Computed values

V₂AlTlO₈ [C2/m, #12] by DFT-r2SCAN => nearest neighbours (V–O) 1.65 Å, nearest neighbours (Al–O) 1.88 Å, nearest neighbours (Tl–O) 2.24 Å
Ni₂TiSc₂ [P4/mbm, #127] by DFT-r2SCAN => nearest neighbours (Ni–Ni) 2.33 Å, nearest neighbours (Ti–Ni) 2.45 Å, nearest neighbours (Sc–Ni) 2.73 Å
C₈H₁₄ClGaN₆S₂ [P1̄, #2] by r2SCAN+rVV10 => nearest neighbours (N–H) 1.01 Å, nearest neighbours (C–H) 1.09 Å, nearest neighbours (C–N) 1.30 Å, nearest neighbours (C–S) 1.75 Å, nearest neighbours (Ga–N) 2.05 Å, nearest neighbours (Ga–Cl) 2.26 Å
Ta₄Cr₂PdSe₁₂ [C2/m, #12] by r2SCAN+rVV10 => nearest neighbours (Cr–Se) 2.42 Å, nearest neighbours (Pd–Se) 2.44 Å, nearest neighbours (Ta–Se) 2.57 Å